Within GLLB-SC, AlN ((0001) biaxial strain, ε_∥ = +2%, ε_⊥ = 0) is found to have a hole eff. mass (directional harmonic avg.) of 0.707 mₑ.